Simulation summary

At the r²SCAN level, FeNi5 (Cmmm) shows a highest mode slope of 3.1 cm-1/GPa, a highest mode Gruneisen parameter of 2.30, a least Gruneisen parameter of modes from 50 cm-1 of 1.72 and a bulk modulus of 214 GPa.

According to r2SCAN with HSE06 band edges, Nd on Cu's site in Cu2Al2SeS3 (C2) has a unpaired electrons outside 4f shells (charge +2) of 0.00, a unpaired electrons outside 4f shells (charge +1) of 1, a unpaired electrons outside 4f shells (charge 0) of 0.00 and a unpaired electrons outside 4f shells (charge -1) of 1.

At the r²SCAN level, C2 Ca1 N2 Se2 (C2/c) (gap: HSE06, wavelength: 589, thickness: 500) shows a calculated Kane energy of the transition across the least direct gap of 0.00 eV.

According to r2SCAN with HSE06 band edges, a Ga-on-In antisite defect in Ga1 In1 O6 Zn3 (R3m) (growth conditions most conducive to defect formation) has a formation energy with Fermi level in mid gap of 0.47 eV.

According to r2SCAN+rVV10, LaZrSe3 (Cmcm) has an interband ε2 (0.5 eV) of 2.9, an interband ε2 (0.75 eV) of 4.7, an interband ε2 (1 eV) of 4.9, an interband ε2 (1.25 eV) of 6.1, an interband ε2 (1.5 eV) of 7.0 and an interband ε2 (2 eV) of 2.3.

At the r2SCAN+rVV10 and r2SCAN level, As1 Cd1 P1 Sn1 (I212121) shows a mean electronic permittivity of 12.31.

At the r2SCAN+rVV10 level, Ba2 Bi1 Ga1 Sb1 (Pmmn) shows a shear modulus of 14.1 GPa, a Young's modulus of 36.4 GPa, a Poisson ratio of 0.30, a density of 5.93 g/cm³, a hydrostatic bulk modulus of 29.8 GPa and a universal anisotropy index of 0.34.

At the r²SCAN level, Na3MnV3S8 (R-3m) shows a hole mass (in the ab plane) of 3.0 m_e and a hole mass (along c) of 2.3 m_e.

According to HSE06 + spin-orbit coupling, conduction-band electrons in Hf(SO4)2 (hafnium disulfate) (Pnma) has a Seebeck coefficient at 300 K (doping 1e+18 per cm³) of -646 μV/K, a Seebeck coefficient at 300 K (doping 1e+19 per cm³) of -448 μV/K, a Seebeck coefficient at 300 K (doping 1e+20 per cm³) of -252 μV/K and a Seebeck coefficient at 300 K (doping 1e+21 per cm³) of -77 μV/K.

According to r2SCAN+rVV10, amorphous Al0.65Si0.35O0.891N0.523 (remark: a learned potential made the glass) has a density of 3.022 g/cm³, a Young's modulus of 171.349 GPa, a mean coordination of the cations of 4.186, a mean bond length of 1.788 Å and a formation energy of -2.366 eV/atom.

At the r2SCAN with HSE06 band edges level, AgRu on a-ZrO2 (remark: a learned potential made the glass; doubtful) shows a hole barrier of 3.946 eV.

At the HSE06 level, Ag1 W7 (C2/m) shows a density of states within about 0.2 eV of the Fermi level of 0.335 states/eV per atom.

At the r2SCAN+rVV10 level, Br1 I1 O1 U1 (Pc) shows a magnetisation of 0.23 T.

At the HSE06 level, an In-site vacancy next to a Ga-on-Zn antisite defect in InGaZnO4 (indium gallium zinc oxide) (P2/m) (atomically ordered alloy) (remark: Ga_Zn–v_In(+2) can rearrange into a lower defect; the host may rearrange around Ga_Zn–v_In(+2); a lower state of Ga_Zn–v_In(+2) may be missing; Ga_Zn–v_In can rearrange into a lower defect; the host may rearrange around v_In(0)) shows a binding energy (positive if they attract) (Ga_Zn(+1) + v_In(0) + h⁺ → Ga_Zn–v_In(+2)) of 0.57 eV.

At the r2SCAN+rVV10 level, P63/mmc Ta2GaC (0001)/Fm-3m NiSi2 (110) shows a work of separation of 4.38 J/m², a shortest distance across of 2.52 Å and a contact potential of 0.41 eV.

At the r²SCAN level, SrLa3Mn2Ta2O12 (P1) shows a density of 7.32 g/cm³, an energy above competing phases of 56 meV/atom and a cohesive energy of 6.66 eV/atom.